{"formula": "hcp zinc", "xc": "r2SCAN+rVV10", "cell volume (2 atoms) [Å³]": 28.16}
{"formula": "BaTiP2", "sg": "Pnma", "xc": "r2SCAN", "conventional cell volume [Å³]": 385.0, "number of formula units Z": 4}